Simulation summary

formula	space group	case	theory	remark	result
CaLa2Ru	P4/mmm	-	LAK	doubtful	average Fermi velocity 2.636 10⁵ m/s
Ca2NiRh4As3	P-4m2	-	r2SCAN	metallic, and in good metals electrons carry most of the heat	B/G 3.23; longitudinal wave speed cL 5.08 km s⁻¹; shear-wave speed cs 2.38 km s⁻¹; Debye-averaged speed of sound 2.68 km s⁻¹; Debye temperature θD 308 K; κL,min 0.82 W/mK
Al₂BaGa₂Sr	P4mm	-	r2SCAN	-	450 nm reflectance 54 %; 550 nm reflectance 59 %; 633 nm reflectance 57 %; 650 nm reflectance 57 %
Co₂Fe₂Ge	R3̄m	(101̄1) slab	r2SCAN	-	workfunction 4.47 eV
Mo₂Se₄Te₂W	P3m1	-	r²SCAN+rVV10	-	hull distance 65 meV per atom; crystal binding energy relative to isolated atoms 4.52 eV/atom; theoretical density 7.63 g/cm³; DFT+SOC formation energy -0.482 eV/atom
YIr3P	I4mm	-	r2SCAN	metallic, and in good metals electrons carry most of the heat	Wiedemann–Franz electronic thermal conductivity at 300 K 22 W/mK; B/G 2.73; longitudinal wave speed cL 4.90 km s⁻¹; shear-wave speed cs 2.43 km s⁻¹; Debye-averaged speed of sound 2.73 km s⁻¹; Debye temperature θD 319 K; κL,min 0.84 W/mK
a-AlBaBOxNy (Al:Ba:B = 42:34:24, O:N = 89:11)	-	-	r²SCAN+rVV10	a learned potential made the glass	optical relative permittivity ε_opt 2.98; static dielectric constant 10.4
SmCo2In	Pmma	Co and In on each other's sites, charge: 0	r2SCAN	-	energy cost of swapping two nearby atoms 1.18 eV
BCNiTb	P4/nmm	-	r2SCAN	-	Tb 5d electron count per atom (filled states) 1.9; Ni 3d electron count per atom (filled states) 8.8; centroid of the occupied Ni 3d PDOS (EF = 0) -2.32 eV; B 2p electron count per atom (filled states) 2.6; C 2p electron count per atom (filled states) 3.3; centroid of the occupied C 2p PDOS (EF = 0) -2.83 eV
Al₈Hf₃Y	R3m	-	r2SCAN	-	average Bader charge of Y 1.36 e; average Bader charge of Hf 0.87 e; average Bader charge of Al -0.50 e
AlBrPo	P2₁/c	-	r²SCAN shifted to the HSE06 gap+SOC	-	refractive index at 589 nm for light polarized almost perpendicular to the bc plane 2.39; refractive index along the b axis at 589 nm 2.71; RI at 589 nm (3° from the c axis) 2.79
Al₆Ga₂Sc	C2/m	-	r2SCAN	-	CIELAB lightness L* 90; CIELAB a* 0.00; b* (CIELAB color) -1; chroma C* 1